Computed values

AgF6GaK (C2, #5) | HSE06 | sizes of the largest moments within atomic spheres (Ag): 0.64 μB
magnesium thiogallate (C2/c, #15) | r2SCAN | energy above hull: 0.0 meV/atom | cohesive energy: 3.83 eV/atom | density: 3.29 g/cm³
Hg5S4Te (I-4m2, #119) | HSE06 | formation energy: -0.23 eV/atom
KNaPdTe2 (Cmc2_1, #36) | r2SCAN+rVV10 | distance to the next valence band: 0.00 eV
AgCa3Ni (P2_1/m, #11) | r2SCAN | elastic constant (C44): 21.8 GPa | elastic constant (C55): 14.6 GPa | elastic constant (C66): 21.1 GPa | elastic constant (C15): -1.7 GPa | elastic constant (C25): 5.9 GPa | elastic constant (C35): -7.4 GPa
Al9BaIr (P6_3/mmc, #194) | r2SCAN | mean interband ε2 from 800 to 2500 nm: 46
Au2Ca6Sn7 (C2/m, #12) | r2SCAN | electrons per atom (filled shells, Au 5d): 9.7 | band centre from the Fermi level (filled shells, Au 5d): -5.06 eV | electrons per atom (filled shells, Sn 5s): 1.6 | band centre from the Fermi level (filled shells, Sn 5s): -7.26 eV | electrons per atom (filled shells, Sn 5p): 3.4 | band centre from the Fermi level (filled shells, Sn 5p): -2.27 eV
Ge5Ni2Pt3Ti5 (C2, #5) | PET-OMat-S+D3(BJ) (machine-learned potential) | volume: 16.3 Å³/atom